Calculated properties

Task: estimate the r2SCAN meta-GGA result for InNi9Si2 (P4/mmm, No. 123).
Answer: Si 3p orbital occupancy per atom 3.0 and barycentre of the filled part of the Si 3p band referenced to the Fermi energy -5.03 eV

Task: estimate the r2SCAN+U result for GaMnBaF7 (C2/c, No. 15).
Answer: Ba 5p orbital occupancy per atom 5.9, mean energy of the filled barium 5p states measured from the valence band edge -11.16 eV, Mn 3d orbital occupancy per atom 5.1, mean energy of the filled manganese 3d states measured from the valence band edge -1.95 eV, Ga 4s orbital occupancy per atom 0.4 and mean energy of the filled gallium 4s states measured from the valence band edge -7.64 eV

Q: What does r2SCAN meta-GGA give for HfMoAg (P4/nmm)?
A: The Hf 5d orbital occupancy per atom is 3.0, the barycentre of the filled part of the Hf 5d band referenced to the Fermi energy is -2.33 eV, the Mo 4d orbital occupancy per atom is 5.2, the barycentre of the filled part of the Mo 4d band referenced to the Fermi energy is -2.31 eV, the Ag 4d orbital occupancy per atom is 9.7 and the barycentre of the filled part of the Ag 4d band referenced to the Fermi energy is -5.57 eV.

Q: What does r2SCAN meta-GGA give for Rh3NiY2As4 (P-4m2, No. 115)?
A: The Y 4d orbital occupancy per atom is 2.1, the barycentre of the filled part of the Y 4d band referenced to the Fermi energy is -2.73 eV, the Ni 3d orbital occupancy per atom is 8.8, the barycentre of the filled part of the Ni 3d band referenced to the Fermi energy is -2.11 eV, the Rh 4d orbital occupancy per atom is 8.3 and the barycentre of the filled part of the Rh 4d band referenced to the Fermi energy is -3.13 eV.

Task: estimate the r2SCAN meta-GGA result for ScTaPt2Sn2 (Pmn21).
Answer: Sn 5s orbital occupancy per atom 1.4, mean energy of the filled tin 5s states measured from the valence band edge -7.96 eV, Sn 5p orbital occupancy per atom 3.1 and mean energy of the filled tin 5p states measured from the valence band edge -3.12 eV

Task: estimate the r2SCAN+U result for CaCoAsO4F (C2/c, No. 15).
Answer: Co 3d orbital occupancy per atom 7.2, mean energy of the filled cobalt 3d states measured from the valence band edge -2.16 eV, As 4s orbital occupancy per atom 0.5, mean energy of the filled arsenic 4s states measured from the valence band edge -9.05 eV, As 4p orbital occupancy per atom 1.2 and mean energy of the filled arsenic 4p states measured from the valence band edge -5.41 eV

Q: What does r2SCAN meta-GGA give for Ba2GeS3F2 (Pnma, No. 62)?
A: The S 3p orbital occupancy per atom is 4.8, the mean energy of the filled sulfur 3p states measured from the valence band edge is -1.42 eV, the F 2p orbital occupancy per atom is 5.8 and the mean energy of the filled fluorine 2p states measured from the valence band edge is -3.58 eV.

Q: What does r2SCAN meta-GGA give for CrSr4N4 (Pnma, No. 62)?
A: The Cr 3d orbital occupancy per atom is 4.5, the mean energy of the filled chromium 3d states measured from the valence band edge is -2.95 eV, the N 2p orbital occupancy per atom is 4.5 and the mean energy of the filled nitrogen 2p states measured from the valence band edge is -2.29 eV.

Task: estimate the r2SCAN+rVV10 result for C16H14Ag2CuN6 (C2/c, No. 15).
Answer: Cu 3d orbital occupancy per atom 9.3, mean energy of the filled copper 3d states measured from the valence band edge -2.60 eV, Ag 4d orbital occupancy per atom 9.7, mean energy of the filled silver 4d states measured from the valence band edge -3.18 eV, C 2p orbital occupancy per atom 2.8 and mean energy of the filled carbon 2p states measured from the valence band edge -4.77 eV

Q: What does r2SCAN meta-GGA give for Hf3Sr2O8 (C2/m, No. 12)?
A: The Hf 5d orbital occupancy per atom is 1.7, the mean energy of the filled hafnium 5d states measured from the valence band edge is -2.61 eV, the O 2p orbital occupancy per atom is 5.0 and the mean energy of the filled oxygen 2p states measured from the valence band edge is -1.62 eV.

Task: estimate the r2SCAN+rVV10 result for SbCl3F6 (Cmce).
Answer: F 2p orbital occupancy per atom 5.6 and mean energy of the filled fluorine 2p states measured from the valence band edge -2.82 eV

Q: What does r2SCAN meta-GGA give for Zr2FeIr3Si4 (P-4m2)?
A: The Zr 4d orbital occupancy per atom is 3.0, the barycentre of the filled part of the Zr 4d band referenced to the Fermi energy is -2.38 eV, the Fe 3d orbital occupancy per atom is 6.9, the barycentre of the filled part of the Fe 3d band referenced to the Fermi energy is -2.07 eV, the Ir 5d orbital occupancy per atom is 8.1 and the barycentre of the filled part of the Ir 5d band referenced to the Fermi energy is -3.73 eV.

Task: estimate the r2SCAN meta-GGA result for LaYGe2 (Pmc21).
Answer: La 5d orbital occupancy per atom 2.3, barycentre of the filled part of the La 5d band referenced to the Fermi energy -2.08 eV, La 4f orbital occupancy per atom 0.1, barycentre of the filled part of the La 4f band referenced to the Fermi energy -1.71 eV, Y 4d orbital occupancy per atom 2.0 and barycentre of the filled part of the Y 4d band referenced to the Fermi energy -1.87 eV

Task: estimate the r2SCAN meta-GGA result for Al2CuPt4Mg (R-3m, No. 166).
Answer: Pt 5d orbital occupancy per atom 9.2, barycentre of the filled part of the Pt 5d band referenced to the Fermi energy -3.94 eV, Cu 3d orbital occupancy per atom 9.7, barycentre of the filled part of the Cu 3d band referenced to the Fermi energy -2.73 eV, Al 3p orbital occupancy per atom 2.4 and barycentre of the filled part of the Al 3p band referenced to the Fermi energy -4.70 eV

Task: estimate the r2SCAN meta-GGA result for GaRu5Hf2B2 (P4/mbm, No. 127).
Answer: Ga 4p orbital occupancy per atom 2.2, barycentre of the filled part of the Ga 4p band referenced to the Fermi energy -3.25 eV, B 2p orbital occupancy per atom 2.4 and barycentre of the filled part of the B 2p band referenced to the Fermi energy -4.09 eV

Task: estimate the r2SCAN meta-GGA result for Pd14VHf (P4/mmm, No. 123).
Answer: Hf 5d orbital occupancy per atom 2.7, barycentre of the filled part of the Hf 5d band referenced to the Fermi energy -3.34 eV, V 3d orbital occupancy per atom 3.6, barycentre of the filled part of the V 3d band referenced to the Fermi energy -1.95 eV, Pd 4d orbital occupancy per atom 9.3 and barycentre of the filled part of the Pd 4d band referenced to the Fermi energy -2.72 eV

Q: What does r2SCAN meta-GGA give for InPdCe (P-62m, No. 189)?
A: The Ce 5d orbital occupancy per atom is 2.1, the barycentre of the filled part of the Ce 5d band referenced to the Fermi energy is -2.18 eV, the Ce 4f orbital occupancy per atom is 1.2, the barycentre of the filled part of the Ce 4f band referenced to the Fermi energy is -0.25 eV, the Pd 4d orbital occupancy per atom is 9.2 and the barycentre of the filled part of the Pd 4d band referenced to the Fermi energy is -3.30 eV.

Q: What does r2SCAN+rVV10 give for KMg2Cd2As3 (R-3m)?
A: The As 4p orbital occupancy per atom is 4.8 and the mean energy of the filled arsenic 4p states measured from the valence band edge is -2.49 eV.

Task: estimate the r2SCAN+rVV10 result for C16H32N6NiO14 (P-1).
Answer: C 2p orbital occupancy per atom 2.7, mean energy of the filled carbon 2p states measured from the valence band edge -5.27 eV, O 2p orbital occupancy per atom 4.9 and mean energy of the filled oxygen 2p states measured from the valence band edge -4.20 eV

Task: estimate the r2SCAN meta-GGA result for TiNa2PoO6 (R3, No. 146).
Answer: Ti 3d orbital occupancy per atom 1.9, mean energy of the filled titanium 3d states measured from the valence band edge -2.23 eV, Po 6p orbital occupancy per atom 1.3, mean energy of the filled polonium 6p states measured from the valence band edge -4.12 eV, O 2p orbital occupancy per atom 5.0 and mean energy of the filled oxygen 2p states measured from the valence band edge -1.45 eV

Q: What does r2SCAN+rVV10 give for Ge4As2Te7 (R-3m, No. 166)?
A: The As 4p orbital occupancy per atom is 3.0, the mean energy of the filled arsenic 4p states measured from the valence band edge is -4.47 eV, the Te 5s orbital occupancy per atom is 1.8, the mean energy of the filled tellurium 5s states measured from the valence band edge is -11.55 eV, the Te 5p orbital occupancy per atom is 4.1 and the mean energy of the filled tellurium 5p states measured from the valence band edge is -3.19 eV.

Task: estimate the r2SCAN+U result for CuLuB5O10 (Ibam, No. 72).
Answer: B 2p orbital occupancy per atom 1.1, mean energy of the filled boron 2p states measured from the valence band edge -5.57 eV, O 2p orbital occupancy per atom 4.9 and mean energy of the filled oxygen 2p states measured from the valence band edge -3.57 eV

Task: estimate the r2SCAN meta-GGA result for Ga3PdNi2 (P4/mmm, No. 123).
Answer: Ga 4p orbital occupancy per atom 2.3 and barycentre of the filled part of the Ga 4p band referenced to the Fermi energy -4.69 eV

Q: What does r2SCAN meta-GGA give for PdZn4 (Cmmm)?
A: The Pd 4d orbital occupancy per atom is 9.6, the barycentre of the filled part of the Pd 4d band referenced to the Fermi energy is -3.34 eV, the Zn 3d orbital occupancy per atom is 10 and the barycentre of the filled part of the Zn 3d band referenced to the Fermi energy is -7.83 eV.

Q: What does r2SCAN meta-GGA give for Ga6PtRuBa2 (R-3m, No. 166)?
A: The Ga 4s orbital occupancy per atom is 1.2, the barycentre of the filled part of the Ga 4s band referenced to the Fermi energy is -6.53 eV, the Ga 4p orbital occupancy per atom is 2.2 and the barycentre of the filled part of the Ga 4p band referenced to the Fermi energy is -3.19 eV.

Q: What does r2SCAN meta-GGA give for Sr2MgAg2 (P4/mbm)?
A: The Ag 4d orbital occupancy per atom is 9.9 and the barycentre of the filled part of the Ag 4d band referenced to the Fermi energy is -5.12 eV.

Task: estimate the r2SCAN+U result for PuTlF4 (P4/mmm, No. 123).
Answer: Pu 5f orbital occupancy per atom 5.2, mean energy of the filled plutonium 5f states measured from the valence band edge -0.57 eV, F 2p orbital occupancy per atom 5.5 and mean energy of the filled fluorine 2p states measured from the valence band edge -5.21 eV

Task: estimate the r2SCAN+rVV10 result for Mg2Ba3Sb4 (C2/m, No. 12).
Answer: Ba 5p orbital occupancy per atom 6.0, barycentre of the filled part of the Ba 5p band referenced to the Fermi energy -13.71 eV, Sb 5s orbital occupancy per atom 1.8, barycentre of the filled part of the Sb 5s band referenced to the Fermi energy -8.74 eV, Sb 5p orbital occupancy per atom 4.7 and barycentre of the filled part of the Sb 5p band referenced to the Fermi energy -1.86 eV

Q: What does r2SCAN meta-GGA give for HfTi5C3 (C2/m)?
A: The Hf 5d orbital occupancy per atom is 3.1, the barycentre of the filled part of the Hf 5d band referenced to the Fermi energy is -2.30 eV, the Ti 3d orbital occupancy per atom is 2.8, the barycentre of the filled part of the Ti 3d band referenced to the Fermi energy is -1.78 eV, the C 2p orbital occupancy per atom is 3.4 and the barycentre of the filled part of the C 2p band referenced to the Fermi energy is -3.32 eV.

Q: What does r2SCAN meta-GGA give for Pd2As2O7 (C2/c, No. 15)?
A: The O 2p orbital occupancy per atom is 4.9 and the mean energy of the filled oxygen 2p states measured from the valence band edge is -4.29 eV.

Q: What does r2SCAN+rVV10 give for ScMgNaCl6 (P-31c, No. 163)?
A: The Sc 3d orbital occupancy per atom is 1.5, the Cl 3p orbital occupancy per atom is 5.6 and the mean energy of the filled chlorine 3p states measured from the valence band edge is -1.38 eV.

Task: estimate the r2SCAN meta-GGA result for NbGe2 (niobium digermanide) (I4/mmm, No. 139).
Answer: Nb 4d orbital occupancy per atom 4.4, barycentre of the filled part of the Nb 4d band referenced to the Fermi energy -2.04 eV, Ge 4s orbital occupancy per atom 1.3, barycentre of the filled part of the Ge 4s band referenced to the Fermi energy -8.14 eV, Ge 4p orbital occupancy per atom 2.6 and barycentre of the filled part of the Ge 4p band referenced to the Fermi energy -3.28 eV